vanadium oxytrifluoride (space group P4_1)
functional: r2SCAN+SOC
valence spin splitting: 0.00 meV
conduction spin splitting: 7 meV
conduction spin splitting coefficient α: 0.06 eV Å